DFT results

Cs2H2S [C2/c] was studied in PET-MAD-S 1.6 (machine-learned potential), where its energy of formation equals -0.73 eV per atom.
Within DD-RSH-CAM, a Nb antisite on the Y site (NbY) in scheelite yttrium niobate is found to have a transition level above valence band (+2/+1) of 3.86 eV, a transition level below conduction band (+2/+1) of 2.77 eV, a transition level above valence band (+1/0) of 4.68 eV, a transition level below conduction band (+1/0) of 1.95 eV, a transition level above valence band (0/-1) of 5.75 eV and a transition level below conduction band (0/-1) of 0.88 eV.
Within r2SCAN, the 193Ir Mössbauer effect in Ni₂IrZn [Cmmm, orthorhombic] is found to have an isomer shift against Ir metal (Ir) of 0.70 mm/s.
Within r2SCAN, Th₂N₂Te [I4/mmm, tetragonal] is found to have a shear modulus of 41.3 GPa, a Young's modulus of 106 GPa, a Poisson ratio of 0.29, a density of 9.28 g/cm³, a hydrostatic bulk modulus of 81.0 GPa and a universal anisotropy index of 2.7. When it is measured, the density is 9.44 g/cm³ (U2N2Sb type, X-ray density, X-ray diffraction).
Ti2CrB2 [P4/mbm] was studied in PBEsol, where its bulk modulus equals 234 GPa.
Within r2SCAN+rVV10 with HSE06 band edges, La at the Hg position (LaHg) in CsLiHgS₂ [Cmme, orthorhombic] (in the growth that favours it most) is found to have a formation energy with Fermi level at valence band top (charge +1) of 0.48 eV, a formation energy with Fermi level at valence band top (charge 0) of 3.05 eV and a formation energy with Fermi level at valence band top (charge -1) of 5.04 eV.
I4/mmm Pt2Si(100) on Fm-3m LaTe(100) was studied in r2SCAN+rVV10, where its work of separation equals 2.09 J/m², its shortest distance across equals 2.78 Å and its contact potential equals 2.58 eV.
A N–O defect pair (NP–OP) in gallium(III) phosphide (GaP) was studied in HSE06, where its net spin moment (charge +1) equals 0 μB, its net spin moment (charge 0) equals 1 μB and its net spin moment (charge -1) equals 0 μB.
amorphous As16In8Te76 was studied in r2SCAN+rVV10 (remark: a learned potential made the glass), where its harmonic heat capacity (100 K) equals 0.174 J/(g K), its harmonic heat capacity (150 K) equals 0.193 J/(g K), its harmonic heat capacity (200 K) equals 0.200 J/(g K), its harmonic heat capacity (250 K) equals 0.204 J/(g K), its harmonic heat capacity (300 K) equals 0.206 J/(g K) and its harmonic heat capacity (400 K) equals 0.208 J/(g K).
Within PBEsol+DMFT, LaYCo₂Bi₄ [P4/nmm, tetragonal] (2 + 2 superlattice) is found to have a calculated band gap of 0.00 eV.
Cs₂TiI₄F₂ [C2/m, monoclinic] was studied in r2SCAN+rVV10 shifted to the HSE06 gap, where its refractive index at 589 nm (at 53° from a) equals 1.89, its refractive index at 589 nm (at 37° from c) equals 2.46 and its refractive index at 589 nm (along b) equals 3.00.
V₃B₂ [P4/mbm, tetragonal] was studied in r2SCAN, where its phonon energy below which half of the resistivity at 77 K lies equals 36 meV.
Sr₂Cu₂FeAlO₇ [Ima2, orthorhombic] was studied in r2SCAN+U, where its energy above hull equals 81 meV/atom and its density equals 5.13 g/cm³.
Within r2SCAN, a (11-1) slab of Pd₂PbBi [Cm, monoclinic] (terminated by Pb over Pd) is found to have a work function of 4.29 eV.
A (010) slab of C49 titanium digermanide was studied in r2SCAN, where its surface energy equals 1.32 J/m².
K₂NaHoCl₆ [P2₁/c, monoclinic] was studied in r2SCAN+rVV10, where its electron density of states mass equals 11 m_e, its effective density of conduction states at 300 K equals 8.9e+20 per cm³, its distance to the next conduction band equals 0.00 eV, its hole mass equals 17 m_e, its hole density of states mass equals 19 m_e and its effective density of valence states at 300 K equals 2.2e+21 per cm³.
Within r2SCAN+rVV10, AgGaSnSe₄ [I-4, tetragonal] (at 600 K) is found to have a lattice thermal conductivity (a) of 0.91 W/(m K), a lattice thermal conductivity (b) of 0.91 W/(m K) and a lattice thermal conductivity (c) of 0.97 W/(m K).
Within r2SCAN+rVV10, Y₂Te [Pnma, orthorhombic] is found to have a net spin moment (with spin-orbit coupling) of 0.50 μB per formula unit.
Within r2SCAN, CuAgGeSeTe₂ [P2₁, monoclinic] (remark: doubtful: the gap is so narrow that the bands may be inverted) is found to have a mean electron mass of 0.08 electron masses.
Within r2SCAN, LaAsS₃ [Pna2₁, orthorhombic] is found to have a largest shear thickness coupling k2 of 6.2 %, a largest clamped film e31f of 0.48 C/m² and a largest harvesting figure of 1.3 GPa.
A (0001) slab of nitratine (sodium nitrate) [R-3c, rhombohedral] (terminated by half a plane of Na over NO₃, from the bulk band edges) was studied in r2SCAN, where its surface electron affinity equals 2.50 eV.
amorphous germanium-antimony-tellurium-selenium (20 at.% Ge, 11 at.% Sb, 35.9 at.% Te and 33.1 at.% Se) was studied in a learned potential, where its density equals 4.956 g/cm³, its number density equals 29.887 atoms/nm³ and its mean coordination equals 2.613.
Within r2SCAN with hybrid band edges, the 4H-SiC/amorphous La₀.₇Mg₀.₃O₁.₃₅ interface (remark: a learned potential made the glass; this method failed a lab check: barrier for electrons) is found to have an electron barrier of -0.201 eV.
Within r2SCAN, a (01-12) slab of Cu₃TeS₃Cl [R3m, rhombohedral] is found to have a surface energy of 0.19 J/m².